At the DFT-LDA level, Bi2Pt (space group Fm-3m, #225) shows a volume of the unit cell (Z = 4) of 301.8 Å³.
According to PBE+D3(BJ), In2Te2S (space group R-3m, #166) has a cell volume V (hexagonal axes) of 409.8 Å³, a number of formula units Z of 3 and a volume per atom of 27.32 Å³.
According to DFT (r2SCAN), Ti9O2N4 (space group P-3c1, #165) has a unit cell volume of 333.6 Å³ and a number of atoms in the cell of 30.
At the DFT-LDA level, K2O (space group Pnma, #62) shows a cell volume (12 atoms) of 214.5 Å³ and a volume per atom of 17.87 Å³.
At the DFT (r2SCAN) level, BaAl2Ti2O8 (space group P-3, #147) shows a conventional cell volume (13 atoms) of 212.7 Å³.
According to hybrid DFT (HSE06), Hf6C3N (space group C2) has a cell volume V of 294.4 Å³ and a number of atoms in the cell of 20.
According to MS2, rhombohedral KNbO3 (space group R3m) has a unit cell volume (hexagonal axes, 15 atoms) of 196.0 Å³.
According to HISS, BiO2 (space group C2/c, #15) has a conventional cell volume of 336.0 Å³ and a number of atoms in the cell of 24.
At the r2SCANh level, K16N15ClO16F32 (space group Cm, #8) shows a cell volume of 2549 Å³ and a number of atoms in the cell of 160.
At the r2SCAN+U level, Cr(Se2O5)(HSeO3) (space group Pnma) shows a cell volume V (52 atoms) of 758.2 Å³ and a volume per atom of 14.58 Å³.
According to PET-OMat-S (machine-learned potential), Rh3O4 (space group Fd-3m) has a conventional cell volume (Z = 8) of 669.3 Å³.
At the SevenNet-0 (machine-learned potential) level, Sc2Ni6B (space group Fm-3m, #225) shows a conventional cell volume of 433.7 Å³ and a number of atoms in the cell of 36.